* Sc2O2S (space group P63/mmc): r²SCAN+rVV10 unit cell volume (10 atoms) 134.2 Å³, volume per atom 13.42 Å³
* Nb2Se3Te (space group P-6m2): rVV10 unit cell volume 290.1 Å³, number of atoms in the cell 12, volume per atom 24.18 Å³
* rock-salt SnSe (space group Fm-3m): DFT (r2SCAN) conventional cell volume (8 atoms) 217.1 Å³
* BAsO3 (space group R3c): hybrid DFT (HSE06) volume of the conventional unit cell (hexagonal axes) 460.5 Å³, number of atoms in the cell 30